Computed values

1. cubic strontium fluoride in Fm-3m, no. 225: AM05 isotropic shear modulus 34.3 GPa, isotropic Young's modulus 88.2 GPa, isotropic Poisson's ratio 0.285, elastic constant C11 121 GPa, elastic constant C12 41.8 GPa, elastic constant C13 41.8 GPa [observed: shear modulus 34.6 GPa (fluorite, single crystal), Young's modulus 90 GPa (cubic, 293 K, polycrystal average from single-crystal data), Poisson's ratio 0.29 (cubic, polycrystal, 293 K), C11 128.2 GPa (fluorite, single crystal, 77 K, ultrasonic), C12 43.05 GPa (fluorite, single crystal, 300 K, ultrasonic)]
2. cubic TiMnIrSn in F-43m, no. 216: HSE06 calculated band gap 1.26 eV
3. tetragonal HfRh₄Zn₂Sn in P4/mmm, no. 123: r2SCAN (remark: metallic, and in good metals electrons carry most of the heat) bulk over shear modulus 2.83, longitudinal sound speed 4.98 km/s, transverse sound speed 2.44 km/s, mean sound speed 2.74 km/s, Debye temperature 331 K, minimum lattice thermal conductivity 0.90 W/(m K)
4. cubic ordered AlSb₀.₇₅As₀.₂₅ in P-43m, no. 215, valence-band holes: r2SCAN+SOC (remark: The undoped crystal's own electrons and holes change the coefficient by 10 μV/K or more up to 10¹⁸ per cm³ at 900 K, and the second set's often at heavier doping and lower temperature too. Those values hang on the gap, and on giving electrons and holes the same relaxation time. r2SCAN usually makes a gap too narrow. HSE06 gives these bands a gap of 1.23 eV) highest power factor over relaxation time (300 K) 5.7 ×10¹⁰ W/(m K² s), highest power factor over relaxation time (600 K) 20 ×10¹⁰ W/(m K² s), highest power factor over relaxation time (900 K) 43 ×10¹⁰ W/(m K² s)